DFT results

Crystal  Space group  System  Theory  Remark  Emission width at 300 K (electron capture at charge 0) [eV]
Al₂Si₂O₇  C2/c, no. 15  B_Si defect  r2SCAN with HSE06 band edges  further charges may be stable  0.82